Computed values

Formula, Symmetry, Theory, Remark, Highest-frequency Γ mode without LO–TO splitting [1/cm]
tetragonal Sr3SnS4, I4/mmm, r2SCAN+rVV10, has imaginary modes; without LO-TO splitting, 225